DFT results

compound & symmetry & functional & remark & result \\
\hline
RbLiSr2Br6 & R3 & r²SCAN+rVV10 & - & ΔE$_{hull}$ 90 meV per atom; E$_{coh}$ per atom 3.66 eV atom⁻¹; calculated density 3.54 g/cm^3 \\
Sb$_3$O$_7$F & #65 & r2SCAN & - & ΔE$_{hull}$ 39 meV per atom; E$_{coh}$ per atom 4.07 eV atom⁻¹; calculated density 6.30 g/cm^3; formation energy per atom including spin-orbit coupling -1.478 eV atom⁻¹ \\
EuCs$_2$At$_4$ & #139 & r²SCAN+rVV10 & - & ΔE$_{hull}$ 55 meV per atom; calculated density 5.22 g/cm^3; formation energy per atom including spin-orbit coupling -1.430 eV atom⁻¹ \\
Ca2CuUS5 & Cmc21 & r2SCAN & - & ΔE$_{hull}$ 46 meV per atom; E$_{coh}$ per atom 4.88 eV atom⁻¹; calculated density 4.29 g/cm^3; formation energy per atom including spin-orbit coupling -1.743 eV atom⁻¹ \\
Ag$_2$CaF$_8$ & #124 & r2SCAN & - & ΔE$_{hull}$ 0.0 meV per atom; E$_{coh}$ per atom 3.39 eV atom⁻¹; calculated density 4.10 g/cm^3 \\
HgK$_3$F$_7$ & #8 & r2SCAN & - & ΔE$_{hull}$ 44 meV per atom; E$_{coh}$ per atom 2.96 eV atom⁻¹; calculated density 3.92 g/cm^3; formation energy per atom including spin-orbit coupling -2.134 eV atom⁻¹ \\
C$_{38}$H$_{34}$N$_6$ & #2 & r²SCAN+rVV10 & - & ΔE$_{hull}$ 170 meV per atom; E$_{coh}$ per atom 5.15 eV atom⁻¹; calculated density 1.33 g/cm^3 \\
NpMgNaCl$_6$ & #163 & r²SCAN+rVV10 & - & ΔE$_{hull}$ 65 meV per atom; E$_{coh}$ per atom 4.03 eV atom⁻¹; calculated density 3.53 g/cm^3; formation energy per atom including spin-orbit coupling -2.252 eV atom⁻¹ \\
AuClF$_2$ & #52 & r²SCAN+rVV10 & - & ΔE$_{hull}$ 0.0 meV per atom; E$_{coh}$ per atom 2.67 eV atom⁻¹; calculated density 6.40 g/cm^3; formation energy per atom including spin-orbit coupling -0.968 eV atom⁻¹ \\
C6H9N3O2 & P21 & r²SCAN+rVV10 & - & ΔE$_{hull}$ 141 meV per atom; E$_{coh}$ per atom 4.70 eV atom⁻¹; calculated density 1.53 g/cm^3 \\
Sc$_2$LiI$_6$ & #2 & r²SCAN+rVV10 & - & ΔE$_{hull}$ 17 meV per atom; E$_{coh}$ per atom 3.47 eV atom⁻¹; calculated density 4.60 g/cm^3; formation energy per atom including spin-orbit coupling -1.363 eV atom⁻¹ \\
NbSrTlS$_4$ & #11 & r²SCAN+rVV10 & - & ΔE$_{hull}$ 27 meV per atom; E$_{coh}$ per atom 4.68 eV atom⁻¹; calculated density 4.36 g/cm^3; formation energy per atom including spin-orbit coupling -1.319 eV atom⁻¹ \\
Nd$_{3}$FeO$_{6}$ (neodymium iron oxide) & Cmc2$_{1}$, orthorhombic & r²SCAN+U & 4f levels left out & ΔE$_{hull}$ 9 meV per atom; calculated density 6.46 g/cm^3; net magnetic moment excluding 4f moments 5 μB per formula unit \\
intermetallic Ba$_{2}$ThMg$_{2}$Bi$_{4}$ & C2/m, monoclinic & r²SCAN+rVV10 & - & ΔE$_{hull}$ 13 meV per atom; E$_{coh}$ per atom 3.63 eV atom⁻¹; calculated density 7.33 g/cm^3; formation energy per atom including spin-orbit coupling -0.877 eV atom⁻¹ \\
Fe$_2$SrBa$_2$O$_6$ & #139 & r²SCAN+U & - & ΔE$_{hull}$ 0.0 meV per atom; calculated density 5.78 g/cm^3 \\
C$_{11}$H$_{10}$ClCuN$_3$O$_2$ & #2 & r²SCAN+rVV10 & - & ΔE$_{hull}$ 224 meV per atom; E$_{coh}$ per atom 4.99 eV atom⁻¹; calculated density 1.90 g/cm^3 \\
Ba$_9$Nb$_2$N$_{12}$ & #2 & r2SCAN & - & ΔE$_{hull}$ 61 meV per atom; E$_{coh}$ per atom 4.78 eV atom⁻¹; calculated density 5.46 g/cm^3 \\
TaSnF$_7$ & #11 & r²SCAN+rVV10 & - & ΔE$_{hull}$ 0.0 meV per atom; E$_{coh}$ per atom 5.18 eV atom⁻¹; calculated density 6.06 g/cm^3; formation energy per atom including spin-orbit coupling -3.173 eV atom⁻¹ \\
AcO$_2$H$_2$Br & #11 & r2SCAN & - & ΔE$_{hull}$ 0.0 meV per atom; E$_{coh}$ per atom 4.78 eV atom⁻¹; calculated density 6.10 g/cm^3; formation energy per atom including spin-orbit coupling -2.243 eV atom⁻¹ \\
LaCsTeS & #160 & r²SCAN+rVV10 & - & ΔE$_{hull}$ 27 meV per atom; E$_{coh}$ per atom 4.60 eV atom⁻¹; calculated density 4.82 g/cm^3; formation energy per atom including spin-orbit coupling -1.949 eV atom⁻¹ \\
Fe2(OH)3Cl & P21/c & r²SCAN+U & - & ΔE$_{hull}$ 0.0 meV per atom; calculated density 3.19 g/cm^3 \\
BaGd2NiO5 & Immm & r²SCAN+U & - & ΔE$_{hull}$ 0.0 meV per atom; calculated density 7.73 g/cm^3 \\
KRaAsS4 & P21/m & r²SCAN+rVV10 & - & ΔE$_{hull}$ 2 meV per atom; E$_{coh}$ per atom 3.77 eV atom⁻¹; calculated density 3.78 g/cm^3; formation energy per atom including spin-orbit coupling -1.199 eV atom⁻¹ \\
ScRb$_2$F$_5$ & #12 & r2SCAN & - & ΔE$_{hull}$ 0.0 meV per atom; E$_{coh}$ per atom 4.94 eV atom⁻¹; calculated density 3.73 g/cm^3 \\
ordered Rb$_{1.5}$K$_{0.5}$AuAs & Pm & r²SCAN+rVV10 & - & ΔE$_{hull}$ 3 meV per atom; E$_{coh}$ per atom 2.73 eV atom⁻¹; calculated density 5.61 g/cm^3; formation energy per atom including spin-orbit coupling -0.581 eV atom⁻¹ \\
ScNiCsBr$_6$ & #149 & r²SCAN+U+rVV10 & - & ΔE$_{hull}$ 66 meV per atom; calculated density 3.75 g/cm^3 \\
PbNa$_2$At$_4$ & #65 & r²SCAN+rVV10 & - & ΔE$_{hull}$ 4 meV per atom; calculated density 6.48 g/cm^3; formation energy per atom including spin-orbit coupling -0.826 eV atom⁻¹ \\
CuRb$_3$Ge$_4$ & #59 & r2SCAN & - & ΔE$_{hull}$ 0.0 meV per atom; E$_{coh}$ per atom 2.94 eV atom⁻¹; calculated density 3.96 g/cm^3 \\
PtMnTeO$_6$ & #163 & r²SCAN+U & - & ΔE$_{hull}$ 0.0 meV per atom; calculated density 7.38 g/cm^3; formation energy per atom including spin-orbit coupling -1.283 eV atom⁻¹ \\
Pu$_2$NpRb$_2$Se$_6$ & #12 & r²SCAN+rVV10 & - & ΔE$_{hull}$ 9 meV per atom; E$_{coh}$ per atom 4.51 eV atom⁻¹; calculated density 6.10 g/cm^3; formation energy per atom including spin-orbit coupling -1.734 eV atom⁻¹ \\
InHg$_2$KSe$_4$ & #23 & r²SCAN+rVV10 & - & ΔE$_{hull}$ 18 meV per atom; E$_{coh}$ per atom 2.65 eV atom⁻¹; calculated density 6.01 g/cm^3; formation energy per atom including spin-orbit coupling -0.669 eV atom⁻¹ \\
FeCo$_2$Cl$_6$ & #72 & r²SCAN+U+rVV10 & - & ΔE$_{hull}$ 93 meV per atom; calculated density 2.79 g/cm^3 \\